First-principles data

We ran r²SCANh on rhombohedral silver chromium diselenide [#160] and found that its volume of the unit cell (hexagonal axes) is 254.2 Å³ and its number of atoms in the cell is 12. We ran N12 on trigonal zinc antimonate [#162] and found that its volume of the unit cell is 103.5 Å³ and its number of atoms in the cell is 9. When monoclinic Li$_2$BiSbS$_4$ [#10] is calculated with r²SCAN+rVV10, the volume of the unit cell (8 atoms) is 165.4 Å³ and the volume per atom is 20.67 Å³. When tetragonal Ir$_3$ZnGa$_2$ [#123] is calculated with hybrid DFT (HSE06), the volume of the unit cell (6 atoms) is 82.05 Å³. We ran DFT (r2SCAN) on LiSr2In [Fm-3m] and found that its volume of the unit cell is 552.3 Å³, its number of atoms in the cell is 16 and its volume per atom is 34.52 Å³. We ran SevenNet-l3i5 (machine-learned potential) on monoclinic Zr$_4$PdPt$_3$Si$_4$ [#6] and found that its volume of the unit cell is 199.7 Å³, its number of atoms in the cell is 12 and its volume per atom is 16.64 Å³. We ran r²SCAN+U on Mn5TeO8 [R-3m] and found that its volume of the unit cell (hexagonal axes) is 525.0 Å³ and its number of formula units Z is 3. We ran DFT (r2SCAN) on Fe₅ZnB₂ [No. 140] and found that its volume of the unit cell is 324.8 Å³, its number of atoms in the cell is 32 and its volume per atom is 10.15 Å³. We ran PET-MAD-S 1.6 (machine-learned potential) on orthorhombic SiGeO$_4$ [#65] and found that its volume of the unit cell (12 atoms) is 102.5 Å³. We ran r²SCAN+U on triclinic BaAgCoF$_6$ [#1] and found that its volume of the unit cell (Z = 1) is 123.8 Å³. When ReCr5 [Cmmm] is calculated with DFT (LDA), the volume of the unit cell is 138.1 Å³ and the number of formula units Z is 2. We ran DFT-PBEsol on Nb5Cu [P4/mmm] and found that its volume of the unit cell is 99.27 Å³, its number of formula units Z is 1 and its volume per atom is 16.54 Å³. We ran DFT-PBEsol on triclinic PbHfSe$_3$ [#2] (remark: doubtful: two programs disagree under PBEsol) and found that its volume of the unit cell is 270.0 Å³, its number of formula units Z is 2 and its volume per atom is 27.00 Å³. We ran DFT (r2SCAN) on monoclinic Sr$_2$BC$_2$N$_2$(CN) [#11] and found that its volume of the unit cell (18 atoms) is 295.7 Å³. We ran DFT-PBEsol on antiperovskite Sc$_3$TlC and found that its volume of the unit cell (Z = 1) is 91.04 Å³. When hexagonal Cd$_2$WMoN$_4$ [#187] is calculated with AM05, the volume of the unit cell is 89.84 Å³ and the number of formula units Z is 1. When ilmenite-type ZnGeO3 [R-3] is calculated with PET-MAD-S 1.6 (machine-learned potential), the volume of the unit cell (hexagonal axes) is 295.8 Å³ and the number of atoms in the cell is 30. When rhombohedral ZrTiS$_4$ [#166] is calculated with MACE-MPA-0 (machine-learned potential), the volume of the unit cell (hexagonal axes) is 312.0 Å³ and the number of formula units Z is 3. When tetragonal LaRh$_2$GeP [#107] is calculated with PET-OMAD-S (machine-learned potential), the volume of the unit cell (10 atoms) is 172.0 Å³ and the volume per atom is 17.20 Å³. We ran SevenNet-l3i5 (machine-learned potential) on tetragonal K$_2$TeO$_2$F$_4$ [#87] and found that its volume of the unit cell is 333.4 Å³ and its number of formula units Z is 2. When rhombohedral SrCaAgF$_5$ [#166] is calculated with DFT (r2SCAN), the volume of the unit cell (hexagonal axes, Z = 6) is 733.9 Å³ and the volume per atom is 15.29 Å³. We ran HSE03 on AlB2-type scandium diboride [#191] and found that its volume of the unit cell (3 atoms) is 29.94 Å³. When orthorhombic WAsO$_4$ [#33] is calculated with r²SCAN+rVV10, the volume of the unit cell (24 atoms) is 309.6 Å³. When TaRhGe [Pnma] is calculated with DFT (r2SCAN), the volume of the unit cell is 182.8 Å³ and the number of formula units Z is 4. We ran DFT (r2SCAN) on hexagonal PtPd$_5$ [#187] and found that its volume of the unit cell (Z = 1) is 90.27 Å³ and its volume per atom is 15.04 Å³. When rhombohedral Sb$_8$S$_3$ [#166] is calculated with r²SCAN+rVV10, the volume of the unit cell (hexagonal axes, Z = 3) is 918.4 Å³. We ran revTPSS on hexagonal YAuGe [#186] and found that its volume of the unit cell (6 atoms) is 122.6 Å³. When Ba3La2Gd2O9 [R3] is calculated with DFT (r2SCAN), the volume of the unit cell (hexagonal axes) is 896.6 Å³, the number of atoms in the cell is 48 and the volume per atom is 18.68 Å³. When cubic calcium metagermanate perovskite is calculated with rigid-ion Morse (force field), the volume of the unit cell is 52.59 Å³, the number of atoms in the cell is 5 and the volume per atom is 10.52 Å³. When orthorhombic PdCuZn$_2$ [#59] is calculated with DFT (r2SCAN), the volume of the unit cell is 106.2 Å³, the number of atoms in the cell is 8 and the volume per atom is 13.28 Å³. We ran EAM (force field) on tetragonal Co$_4$Pt$_5$ [#139] and found that its volume of the unit cell is 236.2 Å³, its number of formula units Z is 2 and its volume per atom is 13.12 Å³. When TaNbWMo [P4mm] is calculated with SevenNet-0 (machine-learned potential), the volume of the unit cell is 68.14 Å³, the number of formula units Z is 1 and the volume per atom is 17.03 Å³.